First-principles data

DFT-r2SCAN run on La4PtO7 in C2/m finished: distance to the next valence band = 0.16 eV
r2SCAN+rVV10 run on C8H16Au2N8Zn in C2/m finished: distance to the next valence band = 0.32 eV